{"formula": "MgLa₃", "sg": "Fm3̄m", "xc": "DFT-PBE", "conventional cell volume [Å³]": 546.4, "number of atoms in the cell": 16}
{"formula": "Co₃TaAl₂", "sg": "Cm", "xc": "PET-OMat-S (machine-learned potential)", "conventional cell volume (24 atoms) [Å³]": 311.5, "volume per atom [Å³]": 12.98}